At the DD-RSH-CAM level, Ca vacancy in CaMg3SiN4 (space group I41/a) (remark: further charges may be stable) shows an ε(-1/-2) − Ev of 1.41 eV and an Ec − ε(-1/-2) of 2.94 eV.

According to PBE0, a defect pair of a Hf vacancy defect and an O vacancy defect in polar orthorhombic hafnia (space group Pca21) has an ε(-2/-3) − Ev of 5.52 eV.